* OsAl2 [I4/mmm, #139], +0.5% biaxial strain in the (110) plane: DFT (PBEsol) bulk modulus B 194 GPa